compound; symmetry; functional; result
hexagonal In2Bi; No. 194; PET-OMat-S (machine-learned potential); unit cell volume (6 atoms) 177.9 Å³
trigonal CoAu3Cu2Sn6; No. 164; r2SCAN; "conventional cell volume 243.8 Å³; number of formula units Z 1; volume per atom 20.32 Å³"
orthorhombic Al2GeO5; No. 58; HSE06; volume of the unit cell (32 atoms) 361.3 Å³
tetragonal La2Cr2CSi2; No. 139; HSE06; unit cell volume (14 atoms) 259.9 Å³
tetragonal CaY2Cu; No. 123; r2SCAN; "unit cell volume 116.7 Å³; number of formula units Z 1"
BaPd3Cu2; P6/mmm; r2SCAN+rVV10; unit cell volume (6 atoms) 107.0 Å³
Mg7Si4O14(OH)2; C2; rVV10; "unit-cell volume 556.2 Å³; number of atoms in the cell 58"
CaZnBi; C2/m; r2SCAN+rVV10; "cell volume (12 atoms) 331.1 Å³; volume per atom 27.59 Å³"